formula & space group & case & experiment & theory & computed band-gap energy [eV] \\
\hline
CuHgPuO5 & C2/c & - & - & r2SCAN & 0.26 \\
Au$_{6}$AgBa$_{12}$ & Im-3, No. 204 & - & - & r2SCAN & 0.00 \\
CuLaBaS$_{2}$Se & Cmcm, No. 63 & +3% biaxial strain in the (100) plane & - & r2SCANh & 1.97 \\
NiGa4 & P3121 & - & - & HSE06 & 0.00 \\
AgCuF6 & P312 & +3.6% shear strain between [1-100] and [0001] & - & rMGGAC & 0.00 \\
IrNiZn6 & Pmm2 & - & - & HISS & 0.00 \\
SnNb$_{4}$Ca$_{4}$Ge$_{3}$ & Amm2, No. 38 & - & - & r2SCAN & 0.00 \\
TeSe & Cmcm & - & Se0.5Te0.5 (alloy, P3121): optical gap 0.75 eV (approximate, nominal composition, optical absorption) & HSE06 & 0.00 \\
ZnCdMg$_{2}$Se$_{4}$ & I-42m, No. 121 & - & - & HSE06 & 2.65 \\
PaAg$_{2}$Na$_{2}$Te$_{4}$ & C2/m, No. 12 & - & - & HSE06 & 1.15 \\
Al$_{2}$SrB$_{2}$O$_{7}$ & R32, No. 155 & - & - & HSE06 & 6.39 \\
GaAsO4 & P21/c & - & - & G0W0 with spin-orbit coupling & 3.81 \\
V$_{2}$TiCrO$_{10}$ & P-4m2, No. 115 & - & - & r2SCAN+rVV10 & 1.58 \\
Mn$_{4}$AgLi$_{23}$Cl$_{32}$ & C2/m, No. 12 & - & - & r2SCAN+U & 4.65 \\
ZnSO$_{4}$ & I-4, No. 82 & - & - & HSE06 & 6.69 \\
GeI$_{3}$ & R-3, No. 148 & +3% biaxial strain in the (10-10) plane & - & HSE06+D3 & 2.95 \\